Simulation summary

Formula; Space group; System; Method; Remark; Result
non-crystalline ZrHfON (23.1 at.% Zr, 14.2 at.% Hf, 38.9 at.% O and 23.8 at.% N); -; -; r2SCAN+rVV10; "a learned potential made the glass; this method failed its lab check; its conductivities tend to be low"; Allen-Feldman thermal conductivity (600 K) 1.06 W/(m K)
TlErF4; Cmcm; -; r2SCAN meta-GGA; -; "nearest neighbours (Er–F) 2.12 Å; nearest neighbours (Tl–F) 2.83 Å"
La2ZnSi2; P4/mbm; -; r2SCAN meta-GGA; -; "nearest neighbours (Si–Si) 2.38 Å; nearest neighbours (Zn–Si) 2.94 Å; nearest neighbours (La–Si) 3.09 Å"
Y6RuS4; Cmcm; -; r2SCAN meta-GGA; -; "interband ε2 (0.5 eV) 67; interband ε2 (0.75 eV) 51; interband ε2 (1 eV) 36; interband ε2 (1.25 eV) 21; interband ε2 (1.5 eV) 12; interband ε2 (2 eV) 8.9"
Ir3Sn4; R-3m; -; r2SCAN meta-GGA; -; "colour CIELAB (L*) 74; colour CIELAB (a*) 1; colour CIELAB (b*) 5; colour CIELAB (C*) 5"
ScAu5(10-10) surface; P-62m; film 13.0 angstroms in thickness; DFT (PBEsol); -; surface energy 1.21 J/m²
tetragonal lanthanum orthovanadate; I41/amd; mobile electrons; HSE06 + SOC; -; "Seebeck coefficient at 900 K (doping 1e+18 per cm³) -654 μV/K; Seebeck coefficient at 900 K (doping 1e+19 per cm³) -456 μV/K; Seebeck coefficient at 900 K (doping 1e+20 per cm³) -262 μV/K; Seebeck coefficient at 900 K (doping 1e+21 per cm³) -98 μV/K"
C16H18FNO2; C2; -; r2SCAN+rVV10; -; "nearest neighbours (H–N) 1.04 Å; nearest neighbours (C–H) 1.08 Å; nearest neighbours (C–O) 1.25 Å; nearest neighbours (C–F) 1.36 Å; nearest neighbours (C–C) 1.38 Å"